{"compound": "γ′-Ni₃Ti", "method": "SevenNet-l3i5 (machine-learned potential)", "unit cell volume (Z = 1) [Å³]": 46.90, "volume per atom [Å³]": 11.73}
{"compound": "SnLi₂F₆", "space_group": "P-31m", "method": "PBE", "unit cell volume [Å³]": 102.1, "number of atoms in the cell": 9}
{"compound": "Cr2Co5Ni", "space_group": "I4/mmm", "method": "MEAM (force field)", "cell volume V [Å³]": 177.6, "number of atoms in the cell": 16}
{"compound": "Ga3P2As", "space_group": "P3m1", "method": "MACE-MPA-0 (machine-learned potential)", "unit-cell volume (6 atoms) [Å³]": 130.6, "volume per atom [Å³]": 21.76}
{"compound": "SrAgO2", "space_group": "P4/mmm", "method": "vdW-DF", "cell volume V (Z = 1) [Å³]": 64.02}
{"compound": "CoOs2B2", "space_group": "P4/mbm", "method": "r2SCAN", "conventional cell volume (Z = 2) [Å³]": 97.40}
{"compound": "Ba3SrCu2Se4", "space_group": "P3", "method": "r2SCAN", "cell volume V [Å³]": 2417, "number of atoms in the cell": 80}
{"compound": "AuNb₂C", "space_group": "R-3m", "method": "SOGGA", "volume of the conventional unit cell (hexagonal axes) [Å³]": 174.1, "number of atoms in the cell": 12}
{"compound": "Bi₈Ni₅Th₆", "space_group": "I-4", "method": "r2SCAN", "conventional cell volume (38 atoms) [Å³]": 936.3, "volume per atom [Å³]": 24.64}
{"compound": "CuAgAl2Te4", "space_group": "I-4", "method": "r2SCAN+D3(BJ)", "unit-cell volume (Z = 2) [Å³]": 455.2}
{"compound": "HfZr2SnO8", "space_group": "Pmm2", "method": "MACE-MPA-0 (machine-learned potential)", "unit cell volume (Z = 1) [Å³]": 139.6}
{"compound": "Rh₄Ge₂SbP", "space_group": "Pm", "method": "r2SCAN", "unit-cell volume [Å³]": 125.8, "number of formula units Z": 1}
{"compound": "Co₂SmGe₂", "space_group": "I4/mmm", "method": "PBEsol", "cell volume (10 atoms) [Å³]": 158.7, "volume per atom [Å³]": 15.87}
{"compound": "InAl4As4Sb", "space_group": "R3m", "method": "PBEsol", "volume of the unit cell (hexagonal axes) [Å³]": 755.0, "number of formula units Z": 3, "volume per atom [Å³]": 25.17}
{"compound": "Al₂PAs", "space_group": "P3m1", "method": "LDA", "cell volume [Å³]": 85.14, "number of formula units Z": 1, "volume per atom [Å³]": 21.28}
{"compound": "RbBaP", "space_group": "F-43m", "method": "HSE06", "volume of the unit cell (Z = 4) [Å³]": 470.3, "volume per atom [Å³]": 39.19}